According to r²SCAN+rVV10, HgZnS2 (#160) has a calculated minimum direct energy gap of 0.796 eV.
According to DFT (r2SCAN), Ni2CoAlS4 (#8) has a density ρ of 3.88 g/cm^3 and an E_coh of 4.36 eV per atom.
At the r²SCAN+U fit to orders, Monte Carlo level, MnO (#61) (transition: Néel) shows a T_N (fit to magnetic configurations) of 181 K. When MnO (Fm-3m) is measured, the Néel temperature is 122 K (bulk).
At the PBE+D3(BJ) level, a sheet of InGa5Te5Se (Cm) (1 layer) shows a cleavage energy Ecl of 0.32 J/m2.